r2SCAN with HSE06 band edges run on HfK2H6 (P-62m, No. 189), aluminum substituting for hafnium finished: ε(+3/+1) − Ev = 0.91 eV, Ec − ε(+3/+1) = 3.97 eV, ε(+1/-1) − Ev = 3.08 eV, Ec − ε(+1/-1) = 1.80 eV
r2SCAN with HSE06 band edges run on tetragonal LaOF, sulfur substituting for fluorine finished: Ec − ε(+3/+2) = 6.30 eV, ε(+2/+1) − Ev = 1.08 eV, Ec − ε(+2/+1) = 5.29 eV, ε(+1/-1) − Ev = 1.96 eV, Ec − ε(+1/-1) = 4.41 eV
r2SCAN+rVV10 run on Np2NaRb3Se6 (C2/m, No. 12) finished: VB1–VB2 splitting in the spin channel of the VBM = 0.01 eV
HSE06+SOC run on GeAs4Se7 (P-3m1, No. 164) finished: undoped electrical conductivity over relaxation time along the a axis at 600 K = 0.018 ×10¹⁸ per Ω m s, undoped electrical conductivity over relaxation time along the a axis at 900 K = 0.23 ×10¹⁸ per Ω m s
DFT-HSE06 run on AlIn5P6 (Pm, No. 6) finished: unit-cell edge length a = 7.135 Å, unit-cell parameter b = 4.119 Å, unit-cell parameter c = 10.09 Å, crystallographic density Dx = 4.406 g cm⁻³, average nearest-neighbor distance = 2.488 Å, lattice parameter β (conventional cell) = 90.03 degrees
r2SCAN+rVV10 run on BeCdTe2 (Cm, No. 8), T = 600 K finished: intragranular κ_lat along the a axis (grain size 100 nm) = 1.1 W/(m K), κL along b in a single 100 nm grain = 2.1 W/(m K), c-axis lattice thermal conductivity of a single 100 nm grain = 1.6 W/(m K)
r2SCAN+D3(BJ) run on CuAlS2 (P42/m) finished: harmonic average of the effective mass of holes over crystal directions = 1.040 m₀ [experiment: CuAlS2 (I-42d): hole mass = 1.1 m_e (single crystal, heavy holes, topmost valence band V1, from exciton translation mass 1.0-1.3, exciton reflectivity analysis)]
r2SCAN+rVV10 run on AgBaAsTe3 (P2_1/m, No. 11) finished: heat of formation = -0.69 eV atom⁻¹
DFT-r2SCAN run on Ti6Ni7Ga16 (Fm-3m) finished: rigidity modulus = 78.9 GPa, E = 199 GPa, Poisson ratio (ν) = 0.26, crystallographic density Dx = 7.41 g cm⁻³, bulk modulus of elasticity = 137 GPa, universal elastic anisotropy (AU) = 0.28
r2SCAN+rVV10 run on YK2RbCl6 (R3, No. 146) finished: heat of formation = -2.47 eV atom⁻¹
DFT-r2SCAN run on (01-11)-oriented Dy2O2CN2 surface (P-3m1, No. 164), terminated by O over N finished: surface formation energy = 0.80 J m⁻²
r2SCAN+SOC run on AgBiO2 (P21/m), electrons finished: Seebeck coefficient S at T = 600 K and doping concentration 1e+18 cm⁻³ = -497 μV/K, Seebeck coefficient S at T = 600 K and doping concentration 1e+19 cm⁻³ = -301 μV/K, Seebeck coefficient S at T = 600 K and doping concentration 1e+20 cm⁻³ = -128 μV/K
DFT-r2SCAN run on Zn3YAs3 (Ama2, No. 40) finished: V/N = 21.2 Å³ per atom
DFT-r2SCAN run on Al3ZnCa3Si2 (P-62m, No. 189) finished: n(Zn 3d) per atom summed over filled states = 9.9, Zn 3d-band center vs. EF (occupied states) = -7.82 eV, n(Al 3p) per atom summed over filled states = 2.6, Al 3p-band center vs. EF (occupied states) = -3.33 eV, n(Si 3p) per atom summed over filled states = 3.6, Si 3p-band center vs. EF (occupied states) = -2.57 eV
DFT-r2SCAN run on InPdCoZr (F-43m, No. 216) finished: bulk modulus = 144 GPa
DFT-HSE06 run on Tb3PmNa4Te8 (R-3m, No. 166) (remark: 4f levels left out) finished: calculated band gap including spin-orbit coupling = 1.43 eV
DFT-HSE06 run on triclinic CaHPO4 (P1, No. 1) finished: calculated Eg (direct) = 7.38 eV, calculated band gap including spin-orbit coupling = 7.38 eV
r2SCAN+SOC run on CdInO5As (C2/c, No. 15) finished: hole-band spin splitting = 0.00 meV, valence-band spin-splitting coefficient α = 0.00 eV Å, conduction-band spin splitting Δc = 0.00 meV, coefficient α of the linear-in-k spin splitting in the conduction band = 0.00 eV Å
DFT-r2SCAN run on (103)-oriented Al4Ag4Sc3 surface (Immm, No. 71) finished: surface formation energy = 1.31 J m⁻²
DFT-r2SCAN run on PtGe2 on Cd2SeTe(110) finished: interface energy E_int = 0.83 J m⁻²
TM run on Ga2AlZn3Y3La3 (Imm2, No. 44) (remark: doubtful: it includes the strain energy of another functional's geometry) finished: heat of formation = -0.42 eV atom⁻¹
DFT-PBEsol run on Mo5Ta (Cmmm, No. 65), under biaxial strain of -1% in the (001) plane finished: lowest optical phonon frequency at Γ (imaginary shown as negative) = 162.5 cm⁻¹
DFT-r2SCAN run on AlZn4Pt3Sr2 (P-4m2, No. 115) finished: Re εr at 633 nm wavelength = -11, imaginary dielectric function ε2(633 nm) = 16
r2SCAN+rVV10 run on Fr2Li3Br5 (C2/m) finished: E above hull = 12 meV/atom, crystallographic density Dx = 4.58 g cm⁻³, formation energy per atom including spin-orbit coupling = -1.826 eV atom⁻¹